formula	space group	system	method	remark	result	experiment
CrAs2	P-6m2	-	MACE-MPA-0 (machine-learned potential)	doubtful: it relaxed to a cell whose proportions differ from the given one's by over 8%	lowest optical phonon at the zone centre (negative if imaginary) 106.9 cm⁻¹	-
Ba3PbSn2O9	P-3m1	-	MACE-MPA-0 (machine-learned potential)	-	lowest optical phonon at the zone centre (negative if imaginary) 33.59 cm⁻¹	-
monoclinic Ga2S3	Cc	under biaxial strain of +2.4% in the (001) plane	DFT-PBEsol	-	lowest optical phonon at the zone centre (negative if imaginary) 68.69 cm⁻¹; mean electronic relative permittivity 6.078; long-wavelength refractive index (mean over directions) 2.465	unstrained Ga2S3 (γ, F-43m): electronic permittivity = 5.8 (298 K, infrared reflectivity)
FeAlO4	P21/c	-	CHGNet 0.3.0 (machine-learned potential)	not the ground state	lowest optical phonon at the zone centre (negative if imaginary) 116.1 cm⁻¹	-
WPt3In2	P4/mmm	on the lattice of WNi3In2	PET-OMat-S (machine-learned potential)	-	lowest optical phonon at the zone centre (negative if imaginary) 78.65 cm⁻¹	-
BaSrCaAs2	Cmc21	-	PET-OMAD-S (machine-learned potential)	-	lowest optical phonon at the zone centre (negative if imaginary) 53.08 cm⁻¹	-
SrAl2C2	P-3m1	-	WC	-	lowest optical phonon at the zone centre (negative if imaginary) 144.3 cm⁻¹	-
Zr6CoIn2	P-62m	-	SevenNet-l3i5 (machine-learned potential)	-	lowest optical phonon at the zone centre (negative if imaginary) 54.05 cm⁻¹	-
L12 TiPt3	Pm-3m	pressure: 12 GPa	hybrid DFT (HSE06)	-	lowest optical phonon at the zone centre (negative if imaginary) 114.5 cm⁻¹	-
Zn2Si	Fm-3m	-	vdW-DF2	-	lowest optical phonon at the zone centre (negative if imaginary) 100.4 cm⁻¹	-
In3GaAs3Sb	Pm	-	PET-OMat-S (machine-learned potential)	-	lowest optical phonon at the zone centre (negative if imaginary) 32.72 cm⁻¹	-
ScAuAgGa	F-43m	-	DFT-PBEsol	-	lowest optical phonon at the zone centre (negative if imaginary) 87.61 cm⁻¹	-
BaSrMo2O8	Pm	under biaxial strain of -1.6% in the (100) plane	DFT-PBEsol	-	lowest optical phonon at the zone centre (negative if imaginary) 42.65 cm⁻¹	-
Hf2Mn3Ga	R-3m	under biaxial strain of +1% in the (0001) plane	DFT (r2SCAN)	-	lowest optical phonon at the zone centre (negative if imaginary) 103.7 cm⁻¹	-
MgAu2GeS2Se2	C2	-	DFT-PBEsol	-	lowest optical phonon at the zone centre (negative if imaginary) 42.27 cm⁻¹	-
YRhCoP2	I-4m2	-	SevenNet-0 (machine-learned potential)	not the ground state	lowest optical phonon at the zone centre (negative if imaginary) 99.88 cm⁻¹	-
TiS2	Pca21	-	DFT-PBEsol	-	lowest optical phonon at the zone centre (negative if imaginary) 105.5 cm⁻¹	-
MgTiPdIn	F-43m	-	PET-MAD-S 1.6 (machine-learned potential)	-	lowest optical phonon at the zone centre (negative if imaginary) 42.78 cm⁻¹	-
Zr2InN	P63/mmc	+1.5% uniaxial strain along [0001], other dimensions held	DFT-PBEsol	-	lowest optical phonon at the zone centre (negative if imaginary) 63.06 cm⁻¹	-
chalcopyrite CdSiAs2	I-42d	[110]–[001] shear strain: +4.5%	B3LYP+SOC	-	lowest optical phonon at the zone centre (negative if imaginary) 55.81 cm⁻¹	-
Mg2YAs2	P-3m1	-	PET-OMat-S (machine-learned potential)	-	lowest optical phonon at the zone centre (negative if imaginary) 120.0 cm⁻¹	-
Pt2NiGa	P4/mmm	[001]–[100] shear strain: +4.5%	DFT-PBEsol	-	lowest optical phonon at the zone centre (negative if imaginary) 68.23 cm⁻¹	-
MnFe7	Fm-3m	on the lattice of MnNi7	MEAM (force field)	-	lowest optical phonon at the zone centre (negative if imaginary) 105.9 cm⁻¹	-
Pd4Se	P-421c	+3.6% [001] uniaxial strain, lateral dimensions fixed	DFT (r2SCAN)	-	lowest optical phonon at the zone centre (negative if imaginary) 63.07 cm⁻¹	-
Mg2AlBiO6	R3	-	DFT-PBEsol	-	lowest optical phonon at the zone centre (negative if imaginary) 192.4 cm⁻¹; mean electronic relative permittivity 4.816; long-wavelength refractive index (mean over directions) 2.194; birefringence (extraordinary less ordinary index) 0.041	-
ZnAlSiN3	P21	-	DFT (r2SCAN)	-	lowest optical phonon at the zone centre (negative if imaginary) 156.3 cm⁻¹	-
CoPt2Cu	P4/mmm	-	DFT (r2SCAN)	-	lowest optical phonon at the zone centre (negative if imaginary) 82.15 cm⁻¹	-
BaAgZnIn	R3m	-	HSE12s	-	lowest optical phonon at the zone centre (negative if imaginary) 57.06 cm⁻¹	-
Sc2Cu	I4/mmm	-	PET-OMat-S (machine-learned potential)	-	lowest optical phonon at the zone centre (negative if imaginary) 144.1 cm⁻¹	-
Mg2ScSn	P4/mmm	under biaxial strain of +1.2% in the (001) plane	DFT-PBEsol	-	lowest optical phonon at the zone centre (negative if imaginary) 142.4 cm⁻¹	-
Cd2Zn3S4Se	I-4m2	-	hybrid DFT (HSE06)	-	lowest optical phonon at the zone centre (negative if imaginary) 38.84 cm⁻¹	-
ZrAgZn2	Fm-3m	-	hybrid DFT (HSE06)	-	lowest optical phonon at the zone centre (negative if imaginary) 123.4 cm⁻¹	-